Calculated properties

When TaZrHf6N8 (space group Fmm2, no. 42) (under biaxial strain of +3% in the (100) plane, other dimensions fixed) is calculated with MACE-MPA-0 (machine-learned potential), the elastic strain energy is 38.86 meV atom⁻¹ and the ⟨σ_∥⟩ (tension positive) is 16.59 GPa.

We ran rigid-ion Morse (force field) on ordered Sn0.5Si0.5O2 (space group Pc, no. 7) (-1% equibiaxial strain in (001)) (remark: doubtful: it relaxed to a cell whose proportions differ from the given one's by over 8%) and found that its elastic strain energy is 2.406 meV atom⁻¹ and its ⟨σ_∥⟩ (tension positive) is -2.318 GPa.